DFT (r2SCAN) gives orthorhombic MgCdHgS<sub>3</sub> (C222<sub>1</sub>) a unit cell volume of 591.5 Å³, a number of formula units Z of 4 and a volume per atom of 24.64 Å³.

DFT (r2SCAN) predicts that orthorhombic Tb<sub>2</sub>Cu<sub>2</sub>Cd (Cmmm) has a unit cell volume (10 atoms) of 212.1 Å³.